Calculations on Ge4La2Pt3Sc (space group P-4m2, no. 115) with r²SCAN yield a plasma frequency of 3.55 eV, an RMS Fermi velocity of 5.01 ×10⁵ m/s, a ρ_0 × λ of 21.1 ×10⁻¹⁶ Ω m², a smallest intraband plasma frequency of 1.93 eV, a largest principal plasma frequency of 4.13 eV and a ρλ along the most favorable axis of 16.2 ×10⁻¹⁶ Ω m².
Calculations on FeLa2MgY (space group P4/mmm, no. 123) with r²SCAN yield a plasma frequency of 3.75 eV, an RMS Fermi velocity of 3.73 ×10⁵ m/s, a ρ_0 × λ of 14.5 ×10⁻¹⁶ Ω m², a smallest intraband plasma frequency of 3.29 eV, a largest principal plasma frequency of 3.96 eV and a ρλ along the most favorable axis of 13.3 ×10⁻¹⁶ Ω m².